First-principles data

orthorhombic perovskite cadmium metastannate / SevenNet-0 (machine-learned potential) / unit cell volume (Z = 4): 253.6 Å³
TlInF3 (space group I4/mmm) / r2SCAN meta-GGA / volume of the conventional unit cell (Z = 4): 371.8 Å³
AgAl3As2Se2 (space group P-4m2) / r2SCAN meta-GGA / conventional cell volume: 189.9 Å³ / number of formula units Z: 1
LiCd2InSe4 (space group I-42m) / HSE06 hybrid DFT / unit cell volume: 443.2 Å³ / number of atoms in the cell: 16
CsCoCl3 (space group P63/mmc) / r2SCAN meta-GGA / volume of the unit cell (10 atoms): 272.7 Å³
Mg3Ir2RhGa3 (space group P-62m) / SG4 / cell volume: 137.6 Å³ / number of atoms in the cell: 9 / volume per atom: 15.29 Å³
K3Cl2I (space group P-3m1) / MACE-MPA-0+D3(BJ) (machine-learned potential) / unit cell volume: 207.5 Å³ / number of atoms in the cell: 6
Rb3CoRh2Se6 (space group C2/m) / r2SCAN meta-GGA / cell volume V (Z = 2): 565.0 Å³
Pb3Sb2Te2S4 (space group R-3m) / r2SCAN+rVV10 / unit cell volume (hexagonal axes): 921.4 Å³ / number of atoms in the cell: 33 / volume per atom: 27.92 Å³
Hf2PtNiSi2 (space group R3m) / MACE-MPA-0 (machine-learned potential) / unit-cell volume (hexagonal axes): 313.6 Å³ / number of atoms in the cell: 18
Sr2GaVO6 (space group Fm-3m) / DFT (PBE) / cell volume: 475.9 Å³ / number of formula units Z: 4
Cs2AgPbBr3Cl3 (space group Fmm2) / r2SCAN meta-GGA / unit cell volume: 1332 Å³ / number of atoms in the cell: 40